Al2Ge5O13 [#15], interstitial H atom (H_i) | a hydrogen-like model (on r2SCAN+rVV10's band mass) (remark: a hydrogen-like estimate) | E_C − E_D of interstitial hydrogen (DD-RSH-CAM): 0.03 eV | DD-RSH-CAM depth of the defect's deepest level from the nearer band edge: 0.03 eV